DFT results

Crystal  Space group  Functional  States at the Fermi level [per eV per atom]
BaPd2Ga2  P21/c  DFT (r2SCAN)  0.41
Y5As3  P6_3/mcm  DFT (r2SCAN)  0.67